Task: estimate the GFN1-xTB (tight binding) result for ordered Ge₀.₃₇₅Si₀.₆₂₅ in #6.
Answer: unit-cell volume (8 atoms) 182.9 Å³ and volume per atom 22.86 Å³

Q: What does PBEsol give for NaBaSeF in #129?
A: The unit-cell volume (8 atoms) is 188.5 Å³ and the volume per atom is 23.57 Å³.

Task: estimate the LDA result for Na₂GeO₃ in #36.
Answer: conventional cell volume (Z = 4) 316.7 Å³

Task: estimate the PBEsol result for Nb₂SrBa₃O₉ in #164.
Answer: unit cell volume (Z = 1) 232.7 Å³

Task: estimate the HSE06 result for MnV₃Ta₂ in #166.
Answer: cell volume (hexagonal axes, Z = 3) 257.2 Å³

Task: estimate the r2SCAN result for MgY₃N in #47.
Answer: volume of the conventional unit cell (5 atoms) 118.6 Å³

Task: estimate the r2SCAN+rVV10 result for SnPtS in #198.
Answer: unit cell volume (Z = 4) 231.2 Å³ and volume per atom 19.27 Å³

Task: estimate the r2SCAN+rVV10 result for UCoCsSe₃ in #11.
Answer: volume of the conventional unit cell 366.0 Å³ and number of formula units Z 2

Q: What does PBEsol give for Sn₂Pb₃SeTe₄ in #139?
A: The conventional cell volume is 629.5 Å³ and the number of formula units Z is 2.

Q: What does r2SCAN give for TiZn₂Sr₂N₄ in #68?
A: The unit cell volume is 503.3 Å³ and the number of atoms in the cell is 36.

Task: estimate the HSE03 result for ScTe₂ in #12.
Answer: unit cell volume (Z = 4) 324.8 Å³

Q: What does r2SCAN+rVV10 give for MgRu2Al3 in P4/mmm?
A: The volume of the unit cell is 87.75 Å³ and the number of formula units Z is 1.